Simulation summary

With r²SCAN+rVV10, we obtain for cubic ordered CdTe$_{0.0625}$S$_{0.9375}$ [Im$\bar{3}$m, cubic] a cell volume (64 atoms) of 1311 Å³. Calculations on Pb2Si2CGe3 [Cm] with DFT-PBEsol yield a cell volume V of 362.6 Å³, a number of formula units Z of 2 and a volume per atom of 22.66 Å³.